1. dolomite-type BaTi(BO3)2 (R-3): PBEsol, harmonic ratio of the lowest phonon gap's upper edge to its lower (1 if there is no gap) by PBEsol 1.16, zero-point energy by PBEsol 92.0 meV per atom, vibrational entropy at 298 K by PBEsol 184 J/(mol K)
2. KNaMg2F6 (R3): PBEsol, harmonic ratio of the lowest phonon gap's upper edge to its lower (1 if there is no gap) by PBEsol 1, zero-point energy by PBEsol 47.4 meV per atom, vibrational entropy at 298 K by PBEsol 258 J/(mol K), harmonic heat capacity at 298 K by PBEsol 215 J/(mol K)
3. Co2O3 (R-3c): PBEsol, harmonic ratio of the lowest phonon gap's upper edge to its lower (1 if there is no gap) by PBEsol 1.08, zero-point energy by PBEsol 85.6 meV per atom, vibrational entropy at 298 K by PBEsol 60.0 J/(mol K), harmonic heat capacity at 298 K by PBEsol 83.0 J/(mol K)
4. Ba$_{2}$NI (R$\bar{3}$m), element: Ba: PBEsol, harmonic ratio of the lowest phonon gap's upper edge to its lower (1 if there is no gap) by PBEsol 1, zero-point energy by PBEsol 20.7 meV per atom, vibrational entropy at 298 K by PBEsol 181.6 J/(mol K), harmonic heat capacity at 298 K by PBEsol 96.4 J/(mol K), mean frequency of Ba's vibrations by PBEsol 84 cm⁻¹, root-mean-square displacement of Ba along one axis at 298 K by PBEsol 0.116 Å
5. LiUO$_{2}$(BO$_{3}$) (P1): PBEsol, harmonic ratio of the lowest phonon gap's upper edge to its lower (1 if there is no gap) by PBEsol 1.17, zero-point energy by PBEsol 82.5 meV per atom, vibrational entropy at 298 K by PBEsol 154.4 J/(mol K)
6. Tl2ThSnTe4 (C2/m): PBEsol, harmonic ratio of the lowest phonon gap's upper edge to its lower (1 if there is no gap) by PBEsol 1, zero-point energy by PBEsol 13.8 meV per atom, vibrational entropy at 298 K by PBEsol 428.8 J/(mol K)
7. Li2CaRu3P3 (P4/nmm), element: Ru: PBEsol, harmonic ratio of the lowest phonon gap's upper edge to its lower (1 if there is no gap) by PBEsol 1.15, zero-point energy by PBEsol 46.9 meV per atom, vibrational entropy at 298 K by PBEsol 221.4 J/(mol K), harmonic heat capacity at 298 K by PBEsol 196.2 J/(mol K), mean frequency of Ru's vibrations by PBEsol 195 cm⁻¹, root-mean-square displacement of Ru along one axis at 298 K by PBEsol 0.089 Å
8. V3MoP4 (P-6m2): PBEsol, harmonic ratio of the lowest phonon gap's upper edge to its lower (1 if there is no gap) by PBEsol 1, zero-point energy by PBEsol 57.2 meV per atom, vibrational entropy at 298 K by PBEsol 151.2 J/(mol K)